Simulation summary

Compound, Space group, Method, Mean distance from the Pd site to its 9 nearest neighbours [Å]
monoclinic Sn₂PdNi, P2₁/m, PBEsol, 2.744